Computed values

Q: What does DFT-PBEsol give for Al3InN4 [P-43m]?
A: The relative permittivity ε_r (electronic contribution, averaged over directions) is 5.338, the average linear thermal expansion coefficient at room temperature is 3.396 ppm/°C, the Grüneisen parameter at room temperature is 0.789, the C_p(300 K) is 132.40 J/(mol K), the S(298.15 K) is 106.56 J/(mol K) and the n_∞ (orientational average) is 2.310.

Task: estimate the DFT-PBEsol result for Li4K4Se3S [I4mm].
Answer: relative permittivity ε_r (electronic contribution, averaged over directions) 4.030, average linear thermal expansion coefficient at room temperature 27.82 ppm/°C, Grüneisen parameter at room temperature 1.359, C_p(300 K) 285.2 J/(mol K), S(298.15 K) 393.6 J/(mol K) and n_∞ (orientational average) 2.007

Task: estimate the DFT-PBEsol result for SnMg2SiP4 [I-4].
Answer: relative permittivity ε_r (electronic contribution, averaged over directions) 9.150, average linear thermal expansion coefficient at room temperature 2.964 ppm/°C, Grüneisen parameter at room temperature 0.382, C_p(300 K) 172.56 J/(mol K), S(298.15 K) 207.44 J/(mol K) and n_∞ (orientational average) 3.025

Q: What does DFT-PBEsol give for Tl2Y2TeS3 [Cm]?
A: The relative permittivity ε_r (electronic contribution, averaged over directions) is 8.820, the average linear thermal expansion coefficient at room temperature is 19.34 ppm/°C, the Grüneisen parameter at room temperature is 1.734, the C_p(300 K) is 196.56 J/(mol K), the S(298.15 K) is 337.28 J/(mol K) and the n_∞ (orientational average) is 2.970.

Q: What does DFT-PBEsol give for SnMg2SiO6 [R3]?
A: The relative permittivity ε_r (electronic contribution, averaged over directions) is 3.581, the average linear thermal expansion coefficient at room temperature is 7.402 ppm/°C, the Grüneisen parameter at room temperature is 1.251, the C_p(300 K) is 177.1 J/(mol K), the S(298.15 K) is 139.1 J/(mol K) and the n_∞ (orientational average) is 1.892.

Task: estimate the DFT-PBEsol result for GaIn3S4 [Pm].
Answer: relative permittivity ε_r (electronic contribution, averaged over directions) 10.18, average linear thermal expansion coefficient at room temperature 4.599 ppm/°C, Grüneisen parameter at room temperature 0.203, C_p(300 K) 185.04 J/(mol K), S(298.15 K) 272.48 J/(mol K) and n_∞ (orientational average) 3.191

Q: What does DFT-PBEsol give for SnMg2GeO6 [R3]?
A: The relative permittivity ε_r (electronic contribution, averaged over directions) is 3.767, the average linear thermal expansion coefficient at room temperature is 7.734 ppm/°C, the Grüneisen parameter at room temperature is 1.267, the C_p(300 K) is 186.1 J/(mol K), the S(298.15 K) is 155.4 J/(mol K) and the n_∞ (orientational average) is 1.941.

Q: What does DFT-PBEsol give for InPO4 [I41/amd]?
A: The relative permittivity ε_r (electronic contribution, averaged over directions) is 3.475, the average linear thermal expansion coefficient at room temperature is 6.396 ppm/°C, the α_⊥c(300 K) is 8.164 ppm/°C, the linear thermal expansion coefficient parallel to the c axis at room temperature is 2.859 ppm/°C, the Grüneisen parameter at room temperature is 1.041 and the C_p(300 K) is 102.66 J/(mol K).